Calculated properties

r2SCAN+rVV10, against HSE06's band edges gives a H interstitial in trigonal Al1 Be4 C2 N1 (P3m1) a defect donor level below the conduction band edge of 0.96 eV, an E_A − E_V of 0.94 eV, a deepest defect level measured from the nearest band edge of 0.94 eV and a ΔE_form(H_i, q = +1) at the VBM of 1.10 eV.

a hydrogen-like model (on r2SCAN's band mass) predicts that substitutional F on the O site in trigonal Ba1 O3 Sr2 (P-3m1) (remark: a hydrogen-like estimate) has a defect donor level below the conduction band edge of 0.01 eV and a deepest defect level measured from the nearest band edge of 0.01 eV.

r2SCAN+rVV10, against HSE06's band edges gives substitutional N on the O site in trigonal O1 S3 Si1 (P31) (remark: relaxed again to a volume 9% smaller than its try's) a defect donor level below the conduction band edge of 3.32 eV, an E_A − E_V of 1.31 eV, a deepest defect level measured from the nearest band edge of 1.31 eV, a peak emission energy E_em of the defect of 1.73 eV and a classical capture barrier of 1.26 eV.

r2SCAN, against HSE06's band edges gives substitutional Hg on the Ag site in monoclinic Ag1 O4 Sr1 V1 (P21/c) a defect donor level below the conduction band edge of 1.92 eV, an E_A − E_V of 2.19 eV and a deepest defect level measured from the nearest band edge of 1.92 eV.

a hydrogen-like model (on r2SCAN's band mass) predicts that a H interstitial in tetragonal Al1 Cu1 Hg2 S4 (I-4) (remark: a hydrogen-like estimate) has a defect donor level below the conduction band edge of 0.01 eV and a deepest defect level measured from the nearest band edge of 0.01 eV.

a hydrogen-like model (on r2SCAN+rVV10's band mass) predicts that a Na interstitial in cubic Cd7 Te8 Zn1 (F-43m) (remark: a hydrogen-like estimate) has a defect donor level below the conduction band edge of 0.01 eV and a deepest defect level measured from the nearest band edge of 0.01 eV.

r2SCAN, against HSE06's band edges gives a Cl interstitial in tetragonal N2 Si1 Zn1 (P-4m2) a defect donor level below the conduction band edge of 1.42 eV, an E_A − E_V of 2.71 eV and a deepest defect level measured from the nearest band edge of 1.42 eV.

r2SCAN, against HSE06's band edges predicts that substitutional Be on the Ge site in trigonal Ba1 Ge4 O9 (P321) has a defect donor level below the conduction band edge of 3.65 eV.